Crystal & Symmetry & System & Theory & Result \\
\hline
Al2CO & I-42d & +1% axial strain in the [100] direction & DFT (r2SCAN) & frequency of the lowest Γ-point optical mode (negative values denote imaginary frequencies) 277.4 1/cm; direction-averaged lattice contribution to the thermal conductivity at 300 K 40.79 W m⁻¹ K⁻¹; phonon thermal conductivity perpendicular to the c-axis at 300 K 38.66 W m⁻¹ K⁻¹; c-axis lattice thermal conductivity at 300 K 45.04 W m⁻¹ K⁻¹; mean phonon thermal conductivity κph at 300 K, excluding phonon-isotope scattering 40.85 W m⁻¹ K⁻¹ \\
AgAu2InTe4 & I-42m & - & r2SCAN+rVV10 & theoretical energy gap 0.00 eV \\